Compound  Symmetry  Method  σ/τ (undoped, 900 K) [×10¹⁸ per Ω m s]
ordered AlSb$_{0.5}$As$_{0.5}$  I-42d, no. 122  r2SCAN + spin-orbit coupling  0.0013